Calculated properties

rhombohedral aluminum monotelluride (AlTe) [R3m]
functional: LDA
volume of the conventional unit cell (hexagonal axes): 360.2 Å³
number of atoms in the cell: 12
volume per atom: 30.02 Å³